| crystal | space group | system | theory | thermoelectric power at room temperature and a carrier density of 1e+18 cm⁻³ [μV/K] | thermoelectric power at room temperature and a carrier density of 1e+19 cm⁻³ [μV/K] | thermoelectric power at room temperature and a carrier density of 1e+20 cm⁻³ [μV/K] | thermoelectric power at room temperature and a carrier density of 1e+21 cm⁻³ [μV/K] |
|---|---|---|---|---|---|---|---|
| orthorhombic SrBiO2I | #63 | conduction electrons | HSE06 with spin–orbit coupling | -579 | -381 | -185 | -34 |
| pyrochlore In2Ge2O7 | - | holes in the valence band | HSE06 with spin–orbit coupling | 806 | 608 | 410 | 214 |